Computed values

crystal	symmetry	method	remark	net moment [μB/formula unit]
ScB2 (scandium diboride)	I41/amd	r2SCAN	-	0.00
IrF4 (iridium tetrafluoride)	Fdd2	LDA	doubtful: the smearing may have much effect on the result	1.06
Sc4N3	C2/c	r2SCAN	-	0.00
TaFe4Pt	F-43m	r2SCAN	-	9.2
CuCl2 (copper(II) chloride)	I-42d	r²SCAN+rVV10	-	0.00
Li3NbS4	P-43m	r2SCAN	-	0.00
LuFe2O4	C2/m	HSE06	-	0.00
La2PbBi	Cmcm	r²SCAN+rVV10	-	0.00
MnSbTe2I	P3m1	r²SCAN+rVV10	-	0.00
K4ZnO3	Cc	r2SCAN	-	0.00
Sr2CeO4 (distrontium cerate)	Pbam	r2SCAN	-	0.00
Nb2BC	Cmcm	r2SCAN	-	0.00
BiGaO4	Cmmm	HSE06	-	0.00
KPdFeF5	Imma	r2SCAN	-	0.00
OsHBr2Cl4	C2/m	TASK	another spin order may be lower	3.00
MoPSe2	P-3m1	r²SCAN+D4	-	0.00
FeSc15O24	R-3	r2SCAN	the magnetic order is undecided	5.00
VZn3	Fm-3m	AM05	another spin order may be lower	2.20
NaAg2Zn3	P6/mmm	r2SCAN	-	0.00
LiCa2IO6	R-3	r2SCAN	-	0.00
Gd2CSe	P63mc	PBE	-	0.00
LaSmSb	P4/nmm	r2SCAN	4f moments left out; the magnetic order is undecided	0.38
La8GaGe5	I-4	r2SCAN	-	0.58
ScB2C	Pbam	r2SCAN	-	0.00
La2WO6	C2/c	PBE	-	0.00
inverse Heusler Fe2CoGa	-	r2SCAN	-	6.43
YVB4	Pbam	r2SCAN	-	0.00
Sr16Cu7FeO28	P1	r²SCAN+U	the magnetic order is undecided	3.00
TaWFe2Co8	P-4m2	PBEsol	another spin order may be lower	11.43
MnNbBr6	P-31m	PBE	-	4.00
AlTi2O5	Cmc21	r²SCAN+U	-	0.00
brownmillerite Sr2In2O5	Ima2	HSE06	-	0.00